1. NaPd3H2 (Cmmm, orthorhombic): PBEsol, harmonic softest optical mode frequency at q = 0 in GGA-PBEsol (negative if unstable) 61 cm-1, highest Γ-point phonon frequency without LO-TO splitting (PBEsol) 947 cm-1, min ω_ph(q) over cell-doubling q (PBEsol, < 0 if imaginary) 44 cm-1, largest imaginary phonon frequency from PBEsol (shown as negative, 0 if none) 0 cm-1, upper edge of the PBEsol phonon spectrum 964 cm-1, average phonon frequency (PBEsol) 299 cm-1